First-principles data

r²SCAN+rVV10 predicts that face-centered cubic Ag(100) on top of trigonal BaMg₂Sb₂(101̄1), fit 3 (remark: this method failed a lab check: work of separation) has a work of separation of 1.01 J m-2. PBEsol on HSE06 bands + SOC predicts that half-Heusler HfIrSb (F-43m) has a direction-averaged μe at 300 K of 428.6 cm²/(V s) and a hole mobility μh at 300 K (averaged over directions) of 199.1 cm²/(V s). LDA predicts that neutral V(Ga) (next to 1 Hf and 8 Ti) in Ga₂HfTi₃ (Pmc2₁) (24-atom simulation cell, with respect to the elemental phases) (remark: doubtful: it includes the strain energy of another functional's geometry) has a formation energy E_f of 3.14 eV. HSE06 predicts that Re(Ti) in a-Ti₃₃.₃₃O₆₆.₆₇ (remark: this method missed its lab check; a learned potential made the glass) has a std. dev. over sites, vertical level vs. VBM, +3 → +2 of 0.23 eV, a std. dev. over sites, vertical level vs. VBM, +2 → +3 of 0.15 eV, a std. dev. over sites, vertical level vs. VBM, +2 → +1 of 0.13 eV, a std. dev. over sites, vertical level vs. VBM, +1 → +2 of 0.28 eV and a std. dev. over sites, vertical level vs. VBM, 0 → +1 of 0.16 eV. PET-MAD-S 1.6 (machine-learned potential) predicts that Au₂Mg₃ (R3̄m) (remark: without LO-TO splitting) has a maximum zone-center phonon frequency (no LO-TO splitting) of 266 cm^-1. r2SCAN gives Ge₄NiZr (P4/mmm) an atomic volume of 17.7 Å3/atom. r²SCAN + SOC gives AgCl₆NaTi (P312) a valence-band spin splitting of 42 meV, a valence-band linear Rashba/Dresselhaus spin-splitting coefficient of 0.36 eV Å and a spin-splitting energy ΔE (CB) of 0.00 meV. r²SCAN+rVV10 gives PuRbTe₃Zn (Cmcm) an electron effective mass along c of 1.9 m_0 and a me* along a of 6.6 m_0. r2SCAN predicts that a (110)-oriented Hf₃N₂Zr surface (Pm) has a specific surface energy of 2.37 J m-2. r2SCAN gives a-Si₀.₉₂Al₀.₀₈O₁.₁₂₇N₀.₅₅₅ (remark: a learned potential made the glass) a per-atom formation energy of -2.191 eV atom⁻¹. r2SCAN gives the (010) surface of ScInAl2N4 (C2/m) (7.6 Å film) a mean nearest-neighbor separation of 2.018 Å, a z_max − z_min of the slab's atomic positions of 6.476 Å and a shortest interatomic contact of 1.895 Å. r²SCAN+U gives hexagonal potassium hexafluoromanganate(IV) an atomic volume of 14.3 Å3/atom. r²SCAN with the coupling to phonons predicts that Zr6Ti12O (R-3m) has an electronic heat capacity coefficient calculated with r2SCAN, after any correction for spin-orbit interaction of 61.90 mJ/(mol K²). r²SCAN+rVV10 and r²SCAN gives cubic potassium antimonide (Fm3̄m) a strongest IR peak position of 66 cm^-1, an integrated IR intensity (strongest peak) of 298 km/mol, a summed IR intensity ΣI_IR of 386 km/mol and a highest infrared-active longitudinal optical mode frequency of 132 cm^-1. r2SCAN gives Ca₄Ge₅O₂₄Sr₄Ti₃ (I4₁/a) a calculated energy gap of 2.87 eV. r2SCAN predicts that Ta₃V (Pm) (non-spin-polarized) has an enthalpy of formation of -0.03 eV atom⁻¹. r²SCAN+rVV10 predicts that L12 VIr₃(100) on top of cubic Cu₃VS₄(100), fit 2 (remark: this method failed a lab check: work of separation) has a work of separation of 2.25 J m-2. r2SCAN gives the 121Sb Mössbauer parameters of CGaSbY₄ (Cmcm) a Sb IS vs. InSb of 1.74 mm/s, a quadrupolar coupling constant at the Sb nucleus of 4.36 mm/s, a Vzz at the Sb nucleus of -9.95 ×10²¹ V/m² and a ηQ(Sb) of 0.09. PBEsol gives Al₄Ga₃InP₈ (R3m) a reciprocal of the direction-averaged inverse hole effective mass of 0.376 m_0, a VRH shear modulus G of 45.60 GPa, a Hill-averaged Young's modulus of 115.6 GPa, an elastic modulus C11 of 152.0 GPa and an elastic modulus C12 of 52.27 GPa. r2SCAN predicts that Al₃AuY₄ (P4/mmm) has a stiffness coefficient c11 of 96.0 GPa, a stiffness coefficient c12 of 60.9 GPa, a stiffness coefficient c13 of 59.7 GPa, a stiffness coefficient c33 of 90.4 GPa, a stiffness coefficient c44 of 56.0 GPa and a stiffness coefficient c66 of 55.8 GPa. r²SCAN shifted to the HSE06 gap + SOC predicts that Bi₃InS₆ (R3m) has a refractive index at 589 nm (E ⊥ c) of 4.59 and a c-axis refractive index at 589 nm of 4.30. r²SCAN with hybrid band edges gives the Ge₀.₉Mg₀.₁O₁.₉/Ga₂AsP heterojunction (remark: a learned potential made the glass; this method failed its lab check) a conduction band offset Ec(Ge₀.₉Mg₀.₁O₁.₉) − Ec(Ga₂AsP) of -0.108 eV and a valence band offset Ev(Ga₂AsP) − Ev(Ge₀.₉Mg₀.₁O₁.₉) of 4.573 eV. r2SCAN predicts that CSc₃ (C2/m) (remark: the magnetic order is undecided) has a magnetic moment of 0.17 Bohr magnetons per atom. r²SCAN+U and HSE06 predicts that GeLa₂NiO₆ (P2₁/c) has a highest infrared-active longitudinal optical mode frequency of 676 cm^-1. r²SCAN + SOC gives MnS₄V (C2/m) a spin contribution to the magnetization of 0.44 T. r2SCAN predicts that Cr₄Ta₅ (I4/mmm) has an enthalpy of formation of 0.14 eV atom⁻¹. GW (G₀W₀@r²SCAN) gives CMg₄N₄ (Pnma) a calculated energy gap of 3.86 eV. a dielectric-dependent hybrid + SOC predicts that the junction between LaScO3 and LaIn0.75Al0.25O3, coherently strained to (001)-oriented LaIn0.75Al0.25O3 has a valence band offset Ev(LaScO₃) − Ev(LaAl₀.₂₅In₀.₇₅O₃) of -0.180 eV, a calculated band gap of LaScO₃ of 6.175 eV and a calculated band gap of LaIn0.75Al0.25O3 of 5.284 eV. r²SCAN+rVV10 shifted to the HSE06 gap predicts that Br₃Pb (C2/m) has a long-wavelength refractive index of 2.34, a high-frequency dielectric constant of 5.48, an index of refraction n for 589 nm light of 2.64, a Δn (long-wavelength limit) of 0.821, a birefringence at 589 nm of 1.330 and an energy at which direct absorption first reaches 1 per micrometre of 2.67 eV. r²SCAN+rVV10 gives the 237Np Mössbauer spectrum of NpBr4F (I4/m) a Np IS vs. NpAl₂ of -19 mm/s. r²SCAN+rVV10 predicts that Fr₂Ga₂S₃Se (P1) has an electron effective mass mn* (density of states) of 0.48 m_0, an effective density of states in the conduction band at 300 K of 8.3e+18 cm⁻³, a spacing of the two lowest CBs of 0.34 eV, a mh* of 2.8 m_0, a density of states effective mass of holes of 3.9 m_0 and an effective density of states in the valence band at 300 K of 1.9e+20 cm⁻³. r2SCAN predicts that LiGaSe₂ (lithium gallium selenide) (P4̄m2) has a wavenumber of the lowest-lying optical phonon at the Brillouin zone centre (negative if imaginary) of 80.75 cm^-1.